Crystal, Symmetry, Functional, Result
antiperovskite La3InC, -, r2SCAN, lowest Γ-point optical vibrational wavenumber -257 1/cm; frequency of the highest optical mode at q = 0 neglecting LO–TO splitting 133 1/cm
orthorhombic CeBiO3(IO3), "Pca21, orthorhombic", r²SCAN+D4, lowest Γ-point optical vibrational wavenumber 40 1/cm; highest phonon frequency at Γ with the non-analytical term correction 780 1/cm; minimum eigenvalue of the static dielectric tensor 19.84
Pb5Bi2O4F8, I4/mmm, r²SCAN+rVV10, lowest Γ-point optical vibrational wavenumber 26 1/cm; highest phonon frequency at Γ with the non-analytical term correction 488 1/cm; minimum eigenvalue of the static dielectric tensor 18.79
orthorhombic sodium trichlorostannate, "Pnma, orthorhombic", r²SCAN+rVV10, lowest Γ-point optical vibrational wavenumber 37 1/cm; highest phonon frequency at Γ with the non-analytical term correction 283 1/cm; average frequency of the IR-active modes 68 1/cm
monoclinic TlGeI2Cl, "Cm, monoclinic", r²SCAN+rVV10, lowest Γ-point optical vibrational wavenumber 24 1/cm; highest phonon frequency at Γ with the non-analytical term correction 298 1/cm; average frequency of the IR-active modes 34 1/cm
rhombohedral NaTaN2, "R-3m, rhombohedral", r2SCAN, lowest Γ-point optical vibrational wavenumber -67 1/cm; frequency of the highest optical mode at q = 0 neglecting LO–TO splitting 676 1/cm
monoclinic LiCuZrS3, "P21/m, monoclinic", r²SCAN+rVV10, lowest Γ-point optical vibrational wavenumber 72 1/cm; highest phonon frequency at Γ with the non-analytical term correction 370 1/cm; average frequency of the IR-active modes 192 1/cm
monoclinic CsAuP, "C2/m, monoclinic", r²SCAN+rVV10, lowest Γ-point optical vibrational wavenumber 51 1/cm; highest phonon frequency at Γ with the non-analytical term correction 394 1/cm